{"formula": "wurtzite SiGe", "sg": "P63mc", "xc": "GFN1-xTB (tight binding)", "cell volume [Å³]": 92.63, "number of formula units Z": 2}
{"formula": "Ca3Y2Ge5", "sg": "Cmcm", "xc": "r2SCAN meta-GGA", "cell volume (40 atoms) [Å³]": 948.8, "volume per atom [Å³]": 23.72}
{"formula": "AgScSe2", "sg": "P212121", "xc": "r2SCAN meta-GGA", "cell volume (16 atoms) [Å³]": 357.2}
{"formula": "LiMn2O4", "sg": "Fd-3m", "xc": "r2SCAN meta-GGA", "cell volume (56 atoms) [Å³]": 524.7}
{"formula": "caesium silver antimony chloride double perovskite", "xc": "HSE06 hybrid DFT", "cell volume (Z = 4) [Å³]": 1259}
{"formula": "AuCsSe2S", "sg": "C2/c", "xc": "HSE06 hybrid DFT", "cell volume (Z = 4) [Å³]": 685.0}
{"formula": "Ca3InO", "sg": "Pm-3m", "xc": "HSE06 hybrid DFT", "cell volume [Å³]": 116.4, "number of atoms in the cell": 5, "volume per atom [Å³]": 23.28}
{"formula": "AlScN2", "sg": "Pmmn", "xc": "PET-OMat-S (machine-learned potential)", "cell volume [Å³]": 80.42, "number of formula units Z": 2}
{"formula": "BiSbPo3", "sg": "R3m", "xc": "r2SCAN+rVV10", "cell volume (hexagonal axes) [Å³]": 536.4, "number of formula units Z": 3, "volume per atom [Å³]": 35.76}
{"formula": "Sr2SeH2", "sg": "I4/mmm", "xc": "DFT (PBEsol)", "cell volume (Z = 2) [Å³]": 195.0, "volume per atom [Å³]": 19.50}
{"formula": "fluorite-type platinum dialuminide", "sg": "Fm-3m", "xc": "r2SCAN meta-GGA", "cell volume (Z = 4) [Å³]": 205.5, "volume per atom [Å³]": 17.13}
{"formula": "BaPt3As", "sg": "Cmcm", "xc": "r2SCAN meta-GGA", "cell volume (Z = 4) [Å³]": 407.7, "volume per atom [Å³]": 20.38}